Simulation summary

According to r²SCAN, BaPd₂Ge (Pmmn) has a net moment per formula unit of 0.00 μB.

At the r²SCAN level, InNb(PO₄)₂ (C2/m) shows a net moment per formula unit of 0.00 μB.